Computed values

At the r2SCAN+U level, CaCu3V4O12 [R-3] shows an electron occupation of the 3d subshell per copper atom of 9.3, a centroid of the occupied Cu 3d PDOS (EF = 0) of -2.37 eV, an electron occupation of the 3d subshell per vanadium atom of 2.9, a centroid of the occupied V 3d PDOS (EF = 0) of -3.79 eV, an electron occupation of the 2p subshell per oxygen atom of 5.0 and a centroid of the occupied O 2p PDOS (EF = 0) of -4.23 eV.

At the r2SCAN shifted to the HSE06 gap level, lithium neptunium hafnium oxide (Li2NpHfO6) [P2_1/c, monoclinic] shows a refractive index for 589 nm light polarised at an angle of 5° to the a-axis of 2.14, a principal refractive index at 589 nm (axis nearly normal to the ab plane) of 2.15 and a refractive index nb at 589 nm of 2.16.

According to r2SCAN, barium palladium germanide (BaPdGe2) [Pmmn, orthorhombic] has a resistivity–mean free path product along the worst axis of 176 ×10⁻¹⁶ Ω m².

At the r2SCAN+rVV10 level, C2/c Ba2ZnO3(001) on Pnma CuSbS2(001) shows a work of interfacial separation of 0.75 J m⁻², a minimum distance across the interface d_min of 2.01 Å and an interfacial dipole of -1.54 eV.

According to r2SCAN, ThMo6Se2S6 [R-3, rhombohedral] has a compression modulus of 100 GPa.

According to r2SCAN+rVV10 shifted to the HSE06 gap, RbLuSiS4 [Pnma, orthorhombic] has an index of refraction for a-polarized light (589 nm) of 2.19, a refractive index nb at 589 nm of 2.22 and a refractive index along the c axis at 589 nm of 2.26.

At the r2SCAN+U level, U2O(PO4)2 [Cmce, orthorhombic] shows a square root of the per-axis mean-square displacement (MSD) of U at 298 K of 0.071 Å, a square root of the per-axis mean-square displacement (MSD) of P at 298 K of 0.076 Å and a square root of the per-axis mean-square displacement (MSD) of O at 298 K of 0.121 Å.

According to r2SCAN+rVV10, potassium silver rhodium chloride (K2AgRhCl6) [P-3m1, trigonal] has an E_hull of 29 meV/atom, a crystal binding energy relative to isolated atoms of 3.29 eV atom⁻¹ and a D_calc of 3.17 g/cm³.

According to r2SCAN+U, MgGeWO6 [P4_2nm, tetragonal] has a compression modulus of 203 GPa.

At the r2SCAN+rVV10 with HSE06 band edges level, a Nd-on-Sr substitution (Nd_Sr) in antiperovskite Sr3SnO [Pm-3m, cubic] (at the defect's most favorable μ limit) shows an E_form (EF at midgap) of 0.13 eV.

According to r2SCAN, UCo4Sn intermetallic [F-43m, cubic] has a density of states at the Fermi energy including spin-orbit interaction of 1.12 per eV per atom.

According to r2SCAN+rVV10 with HSE06 band edges, Ag(111) on ZnGa2O4(001) (spinel structure) has a Schottky barrier height for electrons of 1.20 eV.